Calculated properties

- Ca2N3P in Cmce, orthorhombic: DFT-r2SCAN unit cell volume 601.4 Å³, number of formula units Z 8
- Al4Co2PtTi in Amm2, orthorhombic: DFT-PBE unit cell volume (16 atoms) 218.3 Å³
- zinc-blende GeSi in F-43m, cubic: WC unit cell volume 171.4 Å³, number of formula units Z 4
- Co2K2O3 in C2, monoclinic: r²SCAN+U unit cell volume (14 atoms) 250.2 Å³
- CdSeTe2Zn2 in P3m1, trigonal: MACE-MPA-0 (machine-learned potential) unit cell volume (6 atoms) 180.3 Å³, volume per atom 30.05 Å³
- Be2BrCl5Rb2 in Cm, monoclinic: DFT-PBEsol unit cell volume 555.4 Å³, number of formula units Z 2, volume per atom 27.77 Å³
- YAgTe2 in P2/m: DFT (LDA) unit cell volume 232.7 Å³, number of atoms in the cell 8
- NiV7 in I4/mmm, tetragonal: DFT-PBEsol unit cell volume (Z = 2) 201.0 Å³
- N4Sn3 in I-43d, cubic: DFT-HSE06 unit cell volume 415.5 Å³, number of atoms in the cell 28
- AlCdGaSSe3 in P1, triclinic: DFT-PBEsol unit cell volume (Z = 1) 171.7 Å³
- Zn2Mn2SeTe3 in P3m1: SevenNet-l3i5 (machine-learned potential) unit cell volume 185.9 Å³, number of formula units Z 1
- AuBiNaRb in Ama2, orthorhombic: DFT-PBEsol unit cell volume (Z = 4) 523.9 Å³
- NbCo2As3 in Pmn21: r²SCAN+rVV10 unit cell volume (48 atoms) 701.3 Å³, volume per atom 14.61 Å³
- As3GaIn3N in Pm, monoclinic: PET-OMAD-S (machine-learned potential) unit cell volume (8 atoms) 185.6 Å³
- PMCA Cu2S4SnZn: HSEsol unit cell volume 155.3 Å³, number of atoms in the cell 8
- GeIn2O6Si in P31m, trigonal: DFT-r2SCAN unit cell volume 140.7 Å³, number of atoms in the cell 10
- TiGeTe4 in P21212: DFT-PBEsol unit cell volume 328.0 Å³, number of formula units Z 2
- NaO6ScZr2 in I-42m, tetragonal: DFT-PBE unit cell volume (Z = 2) 256.7 Å³, volume per atom 12.84 Å³
- GeS2Sn4Te3 in I4mm, tetragonal: DFT-PBEsol unit cell volume 549.8 Å³, number of atoms in the cell 20, volume per atom 27.49 Å³
- Ge4Ni3Pt in Pm, monoclinic: DFT-PBEsol unit cell volume (Z = 1) 111.4 Å³, volume per atom 13.93 Å³
- 1T-RhTe2 in P-3m1: r²SCAN+rVV10 unit cell volume (3 atoms) 71.97 Å³, volume per atom 23.99 Å³
- wurtzite BeSe in P63mc, hexagonal: DFT-r2SCAN unit cell volume 69.05 Å³, number of formula units Z 2
- CaMg2Zn3 in P4/mmm, tetragonal: optPBE-vdW unit cell volume 121.1 Å³, number of atoms in the cell 6
- BiCr2Si in P-1, triclinic: r²SCAN+rVV10 unit cell volume (80 atoms) 1506 Å³
- Bi3InTe6 in R3m, rhombohedral: r²SCAN+rVV10 unit cell volume (hexagonal axes) 1021 Å³, number of formula units Z 3, volume per atom 34.04 Å³
- BiSbSe2Te in R3m, rhombohedral: DFT (LDA) unit cell volume (hexagonal axes) 420.8 Å³, number of formula units Z 3
- Ba4As2ClBr in P2/m: DFT-HSE06 unit cell volume 305.0 Å³, number of formula units Z 1, volume per atom 38.13 Å³
- GaMoSbSe5 in P-3, trigonal: r²SCAN+rVV10 unit cell volume 1562 Å³, number of formula units Z 8
- O4SiTi in F-43m, cubic: rigid-ion Morse (force field) unit cell volume (24 atoms) 480.5 Å³, volume per atom 20.02 Å³
- CoNbTi in Fmmm, orthorhombic: DFT-PBE unit cell volume 363.8 Å³, number of atoms in the cell 24
- AgCoTi4 in P4/mmm, tetragonal: MACE-MPA-0 (machine-learned potential) unit cell volume 95.00 Å³, number of formula units Z 1
- CaO8Te3 in C2/c, monoclinic: DFT-HSE06 unit cell volume 654.7 Å³, number of formula units Z 4